1. glassy (SiO₂)₀.₇₁(Y₂O₃)₀.₂₅₈(B₂O₃)₀.₀₃₂: r2SCAN+rVV10 (remark: a learned potential made the glass; this method failed its lab check; its conductivities tend to be low) thermal conductivity at 100 K from Allen-Feldman theory 0.395 W m⁻¹ K⁻¹, thermal conductivity at 150 K from Allen-Feldman theory 0.523 W m⁻¹ K⁻¹, thermal conductivity at 200 K from Allen-Feldman theory 0.608 W m⁻¹ K⁻¹, thermal conductivity at 250 K from Allen-Feldman theory 0.668 W m⁻¹ K⁻¹, thermal conductivity at 400 K from Allen-Feldman theory 0.770 W m⁻¹ K⁻¹, thermal conductivity at 500 K from Allen-Feldman theory 0.807 W m⁻¹ K⁻¹